Simulation summary

Zr2NbSb in P4/mmm, No. 123 by r2SCAN => volume of the conventional unit cell 84.50 Å³, number of formula units Z 1
Mg2ZnIrO6 in R3, No. 146 by r2SCAN => volume of the conventional unit cell (hexagonal axes, Z = 3) 315.0 Å³, volume per atom 10.50 Å³